Q: What does r2SCAN+rVV10 give for NdSI (R-3m)?
A: The unit-cell volume (hexagonal axes, 18 atoms) is 607.3 Å³.

Q: What does rev-vdW-DF2 give for O1 Pb2 Se1 (P21/m)?
A: The unit-cell volume (Z = 2) is 205.2 Å³ and the volume per atom is 25.65 Å³.

Task: estimate the PET-OMat-S (machine-learned potential) result for Cr4AlN3 (chromium aluminum nitride) (P63/mmc).
Answer: unit-cell volume (16 atoms) 160.7 Å³ and volume per atom 10.04 Å³

Task: estimate the r²SCAN result for Ba5CaAs6 (barium calcium arsenide) (Amm2).
Answer: unit-cell volume (24 atoms) 831.4 Å³ and volume per atom 34.64 Å³

Q: What does MACE-MPA-0 (machine-learned potential) give for Zr2TaNbN4 (zirconium tantalum niobium nitride) (P-6m2)?
A: The unit-cell volume is 91.09 Å³ and the number of formula units Z is 1.

Q: What does GGA-PBEsol give for YCuO2 (C2/m)?
A: The unit-cell volume is 120.3 Å³ and the number of atoms in the cell is 8.

Task: estimate the PET-OMat-S (machine-learned potential) result for intermetallic Pd5Mg (C2/m).
Answer: unit-cell volume (Z = 2) 186.1 Å³

Q: What does PET-OMat-S (machine-learned potential) give for Sr2CaReS6 (strontium calcium rhenium sulfide) (I4/m)?
A: The unit-cell volume (Z = 2) is 476.4 Å³.

Task: estimate the DFT-LDA result for WSe3 (P4/mbm).
Answer: unit-cell volume (Z = 4) 515.9 Å³ and volume per atom 32.24 Å³

Task: estimate the r²SCAN result for intermetallic YFe (Cmcm).
Answer: unit-cell volume (Z = 4) 176.5 Å³ and volume per atom 22.06 Å³

Q: What does r2SCAN+U give for Fr2LiMoF6 (francium lithium molybdenum fluoride) (Fm-3m)?
A: The unit-cell volume is 686.8 Å³, the number of atoms in the cell is 40 and the volume per atom is 17.17 Å³.

Q: What does GGA-PBEsol give for HfZr4N5 (hafnium zirconium nitride) (I4/m)?
A: The unit-cell volume is 234.3 Å³ and the number of formula units Z is 2.